Calculated properties

Crystal & Method & Interband ε2 (0.5 eV) & Interband ε2 (0.75 eV) & Interband ε2 (1 eV) & Interband ε2 (1.25 eV) & Interband ε2 (1.5 eV) & Interband ε2 (2 eV) \\
\hline
ThCr2Si2-type BaNi$_2$As$_2$ & r2SCAN & 40 & 22 & 12 & 8.3 & 8.7 & 8.3 \\